r2SCAN predicts that Ca$_{3}$ZnIn$_{12}$ [P4/mmm] has a CIELAB lightness of 94, a CIE a* of 0.00, a color parameter b* of 2 and a CIELAB chroma C* of 2. r2SCAN predicts that Ta2RuAu [I4/mmm] has a CIELAB lightness of 83, a CIE a* of -2, a color parameter b* of 5 and a CIELAB chroma C* of 5. r2SCAN gives MgAu$_{4}$ZnAl$_{2}$ [R$\bar{3}$m] a CIELAB lightness of 91, a CIE a* of 0.00, a color parameter b* of -3 and a CIELAB chroma C* of 3. r2SCAN predicts that Ti$_{2}$SbS [R3m] has a CIELAB lightness of 77, a CIE a* of 2, a color parameter b* of 1 and a CIELAB chroma C* of 2. r2SCAN predicts that Y$_{4}$Ir$_{2}$Cu [R$\bar{3}$m] has a CIELAB lightness of 73, a CIE a* of 6, a color parameter b* of 6 and a CIELAB chroma C* of 8. r2SCAN predicts that Sc$_{5}$Ir$_{4}$Zn [P4/mmm] has a CIELAB lightness of 78, a CIE a* of 3, a color parameter b* of 18 and a CIELAB chroma C* of 18. r2SCAN gives CaCo2B6 [Immm] a CIELAB lightness of 74, a CIE a* of 1, a color parameter b* of 9 and a CIELAB chroma C* of 10. r2SCAN predicts that Er3NiAl3Ge2 [P-62m] has a CIELAB lightness of 75, a CIE a* of 2, a color parameter b* of -3 and a CIELAB chroma C* of 3. r2SCAN gives LaAuIn5 [P4/mmm] a CIELAB lightness of 86, a CIE a* of 3, a color parameter b* of 2 and a CIELAB chroma C* of 3. r2SCAN predicts that Mg$_{2}$MoRh$_{5}$B$_{2}$ [P4/mbm] has a CIELAB lightness of 77, a CIE a* of -1, a color parameter b* of -4 and a CIELAB chroma C* of 4. r2SCAN gives Hf$_{2}$AsP [R3m] a CIELAB lightness of 76, a CIE a* of -3, a color parameter b* of 4 and a CIELAB chroma C* of 5. r2SCAN gives Ca$_{2}$TaIr$_{3}$ [P6$_{3}$/mmc] a CIELAB lightness of 79, a CIE a* of 0.00, a color parameter b* of 8 and a CIELAB chroma C* of 8. r2SCAN gives Sc$_{3}$AlN [Pm$\bar{3}$m] a CIELAB lightness of 77, a CIE a* of 0.00, a color parameter b* of -4 and a CIELAB chroma C* of 4. r2SCAN gives RhPt$_{2}$Ag [R$\bar{3}$m] a CIELAB lightness of 88, a CIE a* of -1, a color parameter b* of 5 and a CIELAB chroma C* of 5. r2SCAN gives Mn2RhN [R-3m] a CIELAB lightness of 79, a CIE a* of 2, a color parameter b* of 3 and a CIELAB chroma C* of 4. r2SCAN gives Zr2NiPtCu2In2 [P-4m2] a CIELAB lightness of 72, a CIE a* of 3, a color parameter b* of 0.00 and a CIELAB chroma C* of 3.